First-principles data

orthorhombic Cs2NbAtBr5 (Fmm2)
functional: r²SCAN+rVV10
mass density: 4.91 g/cc
formation energy per atom including spin-orbit coupling: -1.447 eV/atom

monoclinic Mn9Co4Ga11 (C2/m)
functional: DFT (r2SCAN)
mass density: 7.50 g/cc
decomposition energy ΔEd (compound minus competing phases): 98 meV atom⁻¹
energy of cohesion: 3.44 eV/atom
Fermi-level density of states: 0.49 per eV per atom